Computed values

Calculations on the point defect O$_{i}$ in monoclinic hafnium oxide in P2$_{1}$/c, No. 14 with HSE yield a net spin moment (charge +2) of 0 μB, a net spin moment (charge +1) of 1 μB, a net spin moment (charge 0) of 0 μB and a net spin moment (charge -2) of 0 μB.